[r2SCAN] MnRhIr₃ (space group Cm): ωp = 3.56 eV, rms Fermi velocity ⟨v_F²⟩^(1/2) = 2.85 ×10⁵ m/s, λ × ρ0 = 12.4 ×10⁻¹⁶ Ω m², minimum plasma frequency = 2.41 eV, maximum Drude plasma frequency = 4.61 eV, ρ0λ along the best axis = 8.22 ×10⁻¹⁶ Ω m²
[r²SCAN+D3(BJ)] Mg2SiO4 (space group Cmc21), at 10 GPa: average high-frequency dielectric constant = 3.054, orientationally averaged refractive index in the long-wavelength limit = 1.748 [expt.: Mg2SiO4 (forsterite, Pnma) at ambient pressure: refractive index = 1.7]
[r2SCAN] CmPo2O5Br (space group I4/mmm): largest magnetic moment from the spin density integrated over an atomic sphere = 6.65 μ_B
[DD-RSH-CAM] C₁₂H₁₈Al₂Cl₆S₂ (space group C2/c), V_H center: ε(0/+) − Ev = 0.73 eV, Ec − ε(0/+) = 6.29 eV, ε(-/0) − Ev = 5.42 eV, Ec − ε(-/0) = 1.60 eV
[r2SCAN] Fr₂RbZrOF₅ (space group I4mm): mean atomic volume = 21.8 Å^3/atom
[r2SCAN] C substituting for Ge at the NiGe(212)/Ge(001) interface, incorporated dose: 0.78x10^14 at/cm2 (remark: another sort of site lies lower; the Fermi level reaches a band edge; an idealized interface; this method failed its lab check): change in the conduction-band Schottky barrier with dopant segregation (doped − undoped) = 0.01 eV
[r2SCAN] EuCuOSe (space group P4/nmm): magnetic moment = 1.54 μB/atom
[r2SCAN] Fe₆NiRh₅ (space group Immm): ωp = 4.89 eV, rms Fermi velocity ⟨v_F²⟩^(1/2) = 3.82 ×10⁵ m/s, λ × ρ0 = 12.9 ×10⁻¹⁶ Ω m², minimum plasma frequency = 4.76 eV, maximum Drude plasma frequency = 5.14 eV, ρ0λ along the best axis = 9.76 ×10⁻¹⁶ Ω m²
[r²SCAN+rVV10] Al(100)/PdP₂O₆(210) junction: minimum interfacial distance = 1.78 Å, interface dipole potential step ΔV = -3.91 eV
[PBEsol] LaCu2Ga3 (space group P6/mmm), +0.8% biaxial strain in the (10-10) plane (remark: without LO-TO splitting): highest optical phonon frequency at Γ = 249 cm^-1
[r²SCAN+rVV10] Fr₄CrTe₄ (space group I4̄2m): magnetic moment = 0.00 μB/atom
[r2SCAN] Y₃HfO₆ (space group P2₁/m) (remark: with most of the surface rearranged): elongation of the Wulff shape = 1.21, equilibrium morphology flatness = 1.168, surface area fraction of the dominant form on the equilibrium crystal shape = 40 %, mean surface energy of the equilibrium morphology = 0.88 J/m2, ΔEf (5 nm particle) = -3.485 eV/atom, sphericity of the equilibrium crystal shape = 0.88
[r²SCAN and r²SCAN+rVV10] La₂Se₂S (space group Cmc2₁) (remark: signs depend on the cell's orientation): ionic Pockels tensor component r13^ion = 2.17 pm/V, ionic Pockels tensor component r51^ion = 1.91 pm/V, ionic Pockels tensor component r33^ion = -0.44 pm/V, ionic Pockels tensor component r23^ion = -0.82 pm/V, ionic Pockels tensor component r42^ion = 0.14 pm/V
[r²SCAN+rVV10] Cs₂CmCl₈ (space group C2/m): enthalpy of formation = -1.79 eV/atom
[r2SCAN] FeNiCo6Al4 (space group Pmmm), 1 + 1 superlattice (remark: doubtful: it includes the strain energy of another functional's geometry): enthalpy of formation = -0.37 eV/atom
[r²SCAN+U] CaCu3Fe2Sb2O12 (space group Pn-3): magnitude of ms(Cu) with SOC = 0.68 μ_B, magnitude of ms(Fe) with SOC = 4.02 μ_B, total spin mag. moment incl. SO coupling = 7.00 μB per formula unit
[r²SCAN with HSE06 band edges] SnGe₃O₈ (space group Immm), V_Ge center, 2b position, fractional coordinates 0, 0.5, 0.5, optimal growth conditions for forming the defect (remark: further charges may be stable): formation energy (charge -4, Fermi level at VBM) = 15.51 eV
[r²SCAN+rVV10 with HSE06 band edges] ZrS₃ (space group Cmcm), N_S center, at (x, y, z) = (0.2, 0.91, 0.25), Wyckoff 8g: ZPL (h⁺ capture at q = -1) = 1.09 eV, lattice reorganization energy λ (h⁺ capture, initial q = -1) = 0.40 eV, average phonon energy for hole capture in charge state -1 = 37 meV, Huang–Rhys factor (lower bound) for hole capture in the -1 charge state = 10.9, classical hole capture barrier (q = -1) = 0.29 eV, peak emission energy Eem for hole capture at charge -1 (if radiative) = 0.69 eV
[r2SCAN] Fe₂NiB (space group I4̄), uniaxial strain ∥ [001]: +1%: mean atomic volume = 9.7 Å^3/atom
[r²SCAN on a learned potential's paths] D022 VPd3 (space group I4/mmm), Pd migration by the interstitial mechanism, path: the easiest: migration energy = 0.30 eV
[r2SCAN] Zr₃O₃N₂ (space group Cmcm): bulk modulus B0 = 184 GPa
[r²SCAN+U+rVV10] Co(O₂)F₂ (space group P2/c): me*[001] = 7.7 m₀
[r²SCAN with HSE06 band edges] MgZn₃Se₄ (space group P4̄3m), N_Se center, at the defect's most favorable μ limit (remark: further charges may be stable): defect formation energy at mid-gap = 1.72 eV
[GFN1-xTB (tight binding)] InGa₅P₅Sb (space group P3m1), (0001) biaxial strain, ε = -1.2% (remark: without LO-TO splitting): highest optical phonon frequency at Γ = 371 cm^-1